DFT results

According to r2SCAN+rVV10 shifted to the HSE06 gap, Rb3U2NpSe6 in C2/m, No. 12 has a theoretical absorption edge offset above E_g of 0.05 eV, a threshold energy for direct absorption of 10 per micrometer of 1.43 eV, a coefficient of direct absorption for 589 nm light of 9.3 per μm and a limiting efficiency of a 0.5-micrometre-thick solar cell based on the direct absorption spectrum of 31.6 %.
At the DFT-r2SCAN level, the (0001) surface of Bi2Ge2Se5 in P-3m1 shows a specific surface energy of 0.04 J m-2.
According to DFT-r2SCAN, Sc3Zr2Al3 in Immm, No. 71 has a plasma energy of 3.09 eV, a root-mean-square Fermi velocity of 3.12 ×10⁵ m/s, a ρλ of 17.2 ×10⁻¹⁶ Ω m², a lowest Drude plasma frequency of 2.82 eV, a Drude plasma energy (maximum over directions) of 3.41 eV and an electrical resistivity times electron mean free path (ρ·λ) for transport along the best axis of 15.2 ×10⁻¹⁶ Ω m².
According to DFT-r2SCAN, ZrNb2Ru in Immm has a Zr 4d electron count per atom (filled states) of 2.9, a Zr 4d-band center vs. E_F (occupied states) of -2.43 eV, a Nb 4d electron count per atom (filled states) of 4.2, a Nb 4d-band center vs. E_F (occupied states) of -2.10 eV, a Ru 4d electron count per atom (filled states) of 7.3 and a Ru 4d-band center vs. E_F (occupied states) of -2.82 eV.